r2SCAN with HSE06 band edges run on orthorhombic O₉Pb₃Ti₂Zr (Pmm2), Pb_Zr finished: ZPL of the conduction-band-to-defect transition (initial charge state -1) = 1.90 eV, relaxation energy for electron capture in charge state -1 = 1.16 eV, average phonon energy ⟨ħω⟩ for electron trapping at a defect of charge -1 = 51 meV, classical electron capture barrier for charge state -1 = 0.12 eV, emission peak energy for radiative electron capture in charge state -1 = 0.74 eV, FWHM at 300 K of the luminescence from electron capture by a centre of charge -1 = 0.66 eV
r2SCAN with HSE06 band edges run on α-Al2O3 (R-3c), interstitial Fe (remark: further charges may be stable) finished: ZPL of the conduction-band-to-defect transition (initial charge state +3) = 6.01 eV, relaxation energy for electron capture in charge state +3 = 1.10 eV, average phonon energy ⟨ħω⟩ for electron trapping at a defect of charge +3 = 91 meV, lower-bound Huang-Rhys factor for capture of an electron by the defect with charge +3 = 12.0, classical electron capture barrier for charge state +3 = 5.50 eV, emission peak energy for radiative electron capture in charge state +3 = 4.91 eV
r2SCAN with HSE06 band edges run on triclinic Hf₃O₈Ti (P1̄), Cl_O, crystallographic site 2i, (x, y, z) = (0.43, 0.66, 0.92) (remark: further charges may be stable) finished: zero-phonon line for hole capture in charge state 0 = 3.68 eV, Franck–Condon shift for hole capture at charge 0 = 0.77 eV, average phonon energy for hole capture in charge state 0 = 75 meV, lower bound on the HR factor for hole capture at charge 0 = 10.2, classical barrier for nonradiative hole capture in charge state 0 = 2.76 eV, PL peak position for radiative hole capture by the 0 charge state = 2.91 eV
r2SCAN with HSE06 band edges run on monoclinic Ca₂LaNbO₆ (Pc), F_O, Wyckoff site 2a, x = 0.97, y = 0.47, z = 0.81 (remark: further charges may be stable) finished: zero-phonon line for hole capture in charge state 0 = 4.22 eV, Franck–Condon shift for hole capture at charge 0 = 1.04 eV, average phonon energy for hole capture in charge state 0 = 73 meV, lower bound on the HR factor for hole capture at charge 0 = 14.4, classical barrier for nonradiative hole capture in charge state 0 = 2.41 eV, PL peak position for radiative hole capture by the 0 charge state = 3.17 eV
r2SCAN with HSE06 band edges run on monoclinic N₃ScW (P2₁/m), Nᵢ (remark: further charges may be stable) finished: ZPL of the conduction-band-to-defect transition (initial charge state +3) = 1.47 eV, relaxation energy for electron capture in charge state +3 = 0.77 eV, average phonon energy ⟨ħω⟩ for electron trapping at a defect of charge +3 = 76 meV, lower-bound Huang-Rhys factor for capture of an electron by the defect with charge +3 = 10.1, classical electron capture barrier for charge state +3 = 0.16 eV, emission peak energy for radiative electron capture in charge state +3 = 0.70 eV
r2SCAN with HSE06 band edges run on celestine (strontium sulfate) (Pnma), Li_Sr (remark: further charges may be stable) finished: ZPL of the conduction-band-to-defect transition (initial charge state 0) = 6.44 eV, relaxation energy for electron capture in charge state 0 = 1.59 eV, average phonon energy ⟨ħω⟩ for electron trapping at a defect of charge 0 = 76 meV, lower-bound Huang-Rhys factor for capture of an electron by the defect with charge 0 = 21.0, classical electron capture barrier for charge state 0 = 3.71 eV, emission peak energy for radiative electron capture in charge state 0 = 4.85 eV
r2SCAN with HSE06 band edges run on tetragonal magnesium tin nitride (I4̄2d), Mg_Sn (remark: further charges may be stable) finished: ZPL of the conduction-band-to-defect transition (initial charge state -1) = 0.77 eV, relaxation energy for electron capture in charge state -1 = 0.41 eV, average phonon energy ⟨ħω⟩ for electron trapping at a defect of charge -1 = 55 meV, lower-bound Huang-Rhys factor for capture of an electron by the defect with charge -1 = 7.4, classical electron capture barrier for charge state -1 = 0.08 eV
r2SCAN with HSE06 band edges run on BaSi4O9 (P321), O vacancy, site 6g at 0.11 0.79 0.33 finished: zero-phonon line for hole capture in charge state -1 = 5.98 eV, Franck–Condon shift for hole capture at charge -1 = 1.52 eV, average phonon energy for hole capture in charge state -1 = 71 meV, lower bound on the HR factor for hole capture at charge -1 = 21.3, classical barrier for nonradiative hole capture in charge state -1 = 3.26 eV, PL peak position for radiative hole capture by the -1 charge state = 4.45 eV